| Compound | Space group | Method | Result |
|---|---|---|---|
| cubic zinc peroxide | - | r²SCAN+rVV10 | volume of the conventional unit cell 114.5 Å³; number of formula units Z 4 |
| CrOBr (chromium oxybromide) | Pmmn | PBE | cell volume (6 atoms) 119.8 Å³ |
| AlInP2 | P-42c | r²SCAN+rVV10 | conventional cell volume 364.3 Å³; number of formula units Z 4; volume per atom 22.77 Å³ |
| OSrTeZn | P63mc | SCAN | volume of the unit cell 186.6 Å³; number of atoms in the cell 8 |
| La2BiO2 | I4/mmm | r2SCAN | unit cell volume (Z = 2) 236.7 Å³ |
| RbTlCuBr6 | P1 | r²SCAN+rVV10 | conventional cell volume (Z = 1) 296.6 Å³ |
| Bi2ZnTiO6 (bismuth zinc titanate) | Amm2 | HSE06+D3 | conventional cell volume 292.6 Å³; number of formula units Z 2; volume per atom 14.63 Å³ |
| Br3Cl3Cs2Pb2 | Pmm2 | PET-MAD-S 1.6+D3(BJ) (machine-learned potential) | volume of the unit cell 385.8 Å³; number of atoms in the cell 10 |
| AlMn2S8Ti3 | R-3m | PBEsol | cell volume V (hexagonal axes, 42 atoms) 755.7 Å³; volume per atom 17.99 Å³ |
| Pt9Sr2Y | R-3m | r2SCAN | volume of the unit cell (hexagonal axes) 681.5 Å³; number of formula units Z 3 |
| Mg3Zr5 | Pmm2 | r2SCAN | volume of the conventional unit cell (Z = 1) 183.9 Å³ |
| Co4Fe | Pnma | PBE | volume of the conventional unit cell 221.0 Å³; number of atoms in the cell 20 |
| AlScSn | Cmcm | r2SCAN | cell volume (Z = 4) 249.5 Å³ |
| Bi2InLiTe4 | R-3m | r²SCAN+rVV10 | volume of the conventional unit cell (hexagonal axes, Z = 3) 749.5 Å³ |
| Ba3RuSb2O6 | P-3m1 | PBEsol | cell volume V (Z = 1) 198.0 Å³ |
| Ba4Bi2S | I-42d | PBE | unit cell volume 1145 Å³; number of atoms in the cell 28; volume per atom 40.88 Å³ |
| Hf5N6Sc | C2/m | r2SCAN | unit-cell volume (Z = 2) 276.7 Å³; volume per atom 11.53 Å³ |
| Br3LaNTb | C2/m | r²SCAN+rVV10 | volume of the unit cell 658.1 Å³; number of atoms in the cell 24 |
| Ag2CdGeSe3Te | Cm | PBE0 | cell volume V (16 atoms) 447.5 Å³ |
| Ti2AlB2 | P-6m2 | PBE | unit-cell volume (Z = 1) 60.55 Å³ |
| GaKTe2 | C2/c | r²SCAN+rVV10 | cell volume V (64 atoms) 2245 Å³ |
| CsI6MnY | P312 | r²SCAN+U+rVV10 | volume of the conventional unit cell (9 atoms) 429.3 Å³; volume per atom 47.70 Å³ |
| Bi2In3O4F7 | Aem2 | r²SCAN+rVV10 | unit cell volume 814.7 Å³; number of atoms in the cell 64 |
| CsAs3O4Cl2 | P1 | r²SCANh | unit cell volume (10 atoms) 250.5 Å³ |
| Cs2O4TiZn | I-4 | r2SCAN | unit cell volume 301.1 Å³; number of formula units Z 2 |
| Al2Hf3Tc | P-3m1 | r2SCAN | unit cell volume (6 atoms) 108.1 Å³ |
| CuPd12PtTaV | Immm | r2SCAN | volume of the unit cell (Z = 2) 470.2 Å³ |
| AsIn4N3 | Pm | GFN1-xTB (tight binding) | unit cell volume 154.0 Å³; number of atoms in the cell 8 |
| Cs2Ca2AsSb | P4mm | r²SCAN+SOC | conventional cell volume 242.1 Å³; number of atoms in the cell 6; volume per atom 40.35 Å³ |
| Pb3S5SeSn3 | Cm | rVV10 | volume of the conventional unit cell (Z = 2) 667.2 Å³ |
| ClHMnO | Cmc21 | SevenNet-l3i5 (machine-learned potential) | cell volume V 240.6 Å³; number of formula units Z 4 |
| Cu3AsSe4 | P-43m | PBEsol | conventional cell volume 168.6 Å³; number of atoms in the cell 8 |